First-principles data

crystal  symmetry  method  average volume per atom [Å³ per atom]
LaY3O6  Ia-3  HSE06  15.7
HgMn3Te4  P-4m2  r²SCAN+rVV10  31.7
La₄Sb₂O  No. 11  r²SCAN+rVV10  30.2
HgBe₄S₂Te₃  No. 160  r2SCAN  21.4